{"compound": "Br₆KNpV", "space_group": "P3̄1c", "method": "r²SCAN+U+rVV10", "total spin moment per formula unit [μB]": 0.00}
{"compound": "BaSn(BO3)2", "space_group": "Pa-3", "method": "r²SCAN+rVV10", "total spin moment per formula unit [μB]": 0.00}
{"compound": "Ag₄Li", "space_group": "I4/mmm", "method": "r²SCAN", "total spin moment per formula unit [μB]": 0.00}
{"compound": "Sn2Nb2O7", "space_group": "Pbcn", "method": "HSE", "total spin moment per formula unit [μB]": 0.00}
{"compound": "As₇In₈P", "space_group": "F4̄3m", "method": "HSE06+D3", "total spin moment per formula unit [μB]": 0.00}
{"compound": "O₁₀P₃Pb₂", "space_group": "Cm", "method": "r²SCAN", "total spin moment per formula unit [μB]": 0.00}
{"compound": "Au₃CoNi₁₂", "space_group": "P4/mmm", "method": "vdW-DF2", "remark": "another spin order may be lower", "total spin moment per formula unit [μB]": 8.25}
{"compound": "NbPbSe₃", "space_group": "Pma2", "method": "r²SCAN", "total spin moment per formula unit [μB]": 0.00}